At the r2SCAN level, GdThB8 (Cmmm) shows a distance to the convex hull of 2 meV per atom, a crystal binding energy relative to isolated atoms of 6.60 eV/atom, a total DOS at the Fermi energy of 0.16 per eV per atom, a band-structure Sommerfeld coefficient γ_band of 3.8 mJ/(mol K²), a ρ_calc of 7.46 g cm⁻³ and an energy of formation including the spin-orbit interaction of -0.644 eV/atom.